DFT results

formula, space group, theory, "linear absorption coefficient (direct transitions, 589 nm) [per μm]", photovoltaic efficiency limit of a 0.5 μm film from direct optical transitions [%]
K2PoTeO6, Fm-3m, r2SCAN shifted to the HSE06 gap, 0.00, 0.8
BaSrAgSb, F-43m, r2SCAN+rVV10 shifted to the HSE06 gap, 29, 6.6
Ti-Co-Ru-Al compound TiCoRuAl, "F-43m, cubic", r2SCAN shifted to the HSE06 gap, 66, 26.2